formula & symmetry & functional & remark & magnetic moment [μB/formula unit] \\
\hline
Cs2RbMo3F12 & R-3m & r2SCAN+U & - & 3.00 \\
TlK2AsS3 & P2_13, no. 198 & DFT-PBEsol & - & 0.00 \\
BaSbF5 & Pbcm & DFT-r2SCAN & - & 0.00 \\
Ti4LaSr3O12 & Im-3, no. 204 & DFT-r2SCAN & - & 0.00 \\
Zn2EuSi2 & Fmmm, no. 69 & mBEEF & another spin order may be lower & 6.98 \\
Pt3Rh & P4/mmm, no. 123 & DFT-r2SCAN & - & 2.03 \\
MnCaNaO4 & Fdd2, no. 43 & DFT-r2SCAN & the magnetic order is undecided & 2.00 \\
MnLa & Pm-3m, no. 221 & DFT-r2SCAN & - & 3.89 \\
ThOs2Si2 & I4/mmm & DFT-r2SCAN & - & 0.00 \\
Co2ThB6 & Immm, no. 71 & DFT-r2SCAN & - & 1.14 \\
GdYO3 & P3m1, no. 156 & DFT-PBE & other calculations of this phase find no net moment & 7.0 \\
1T-vanadium(IV) sulfide & P-3m1, no. 164 & HSE06+D3(BJ) & - & 1.00 \\
ZnSrAs2O7 & P2_1/c, no. 14 & DFT-HSE06 & - & 0.00 \\
ReWS3Se & P3m1, no. 156 & PBE+D3(BJ) & - & 0.29 \\
Cu2CoSnS4 (copper cobalt tin sulphide) & I-42m, no. 121 & DFT-HSE06 & not the ground state & 3.00 \\
Hf3In2C2 & P-3m1 & DFT-r2SCAN & - & 0.00 \\
In3PtK & I4mm, no. 107 & r2SCAN+rVV10 & - & 0.00 \\
Ag2K2GeSe4 & Fddd, no. 70 & DFT-r2SCAN & - & 0.00 \\
Ag2ZnO2 & P41212 & DFT-r2SCAN & - & 0.00 \\
HfMnSr2S5 & Cmc2_1, no. 36 & DFT-r2SCAN & - & 0.00 \\
TaCo3Zn2 & P4/mmm & optB88-vdW & - & 0.09 \\
ThSiSe & P4/nmm, no. 129 & DFT-r2SCAN & - & 0.00 \\
NiCoFePt & Pmm2, no. 25 & DFT-PBE & another spin order may be lower & 5.43 \\
calcite-type vanadium(III) borate & - & r2SCAN+U & - & 2.0 \\